Simulation summary

- tetragonal rubidium periodate (space group I4_1/a, tetragonal): r2SCAN meta-GGA unit cell volume (24 atoms) 457.2 Å³, volume per atom 19.05 Å³